Calculated properties

- La$_3$Co$_3$Ag (space group P6$_3$/m): DFT-r2SCAN magnetization M 0.00 μB/atom
- Ca$_2$CrO$_4$ (space group I4/mmm): DFT (LDA) magnetization M 0.26 μB/atom
- Ta4Mo, (001) film, about 8 Å thick ({100} on the underlying cubic axes), with Zr for the outermost Ta: DFT-r2SCAN (remark: doubtful: a missing or small moment may come from starting with too little spin, or none) magnetization M 0.00 μB/atom
- EuIrGe$_2$ (space group R$\bar{3}$m): DFT-HSE06 magnetization M 1.68 μB/atom
- CrCoB (space group Pnma): DFT-r2SCAN magnetization M 0.00 μB/atom
- ZrTaV$_2$O$_6$ (space group R3): DFT-HSE06 magnetization M 0.50 μB/atom
- FeRh2Cd (space group Fm-3m): DFT-r2SCAN magnetization M 1.14 μB/atom
- TlBiCoF6 (space group P3): r2SCAN+U magnetization M 0.33 μB/atom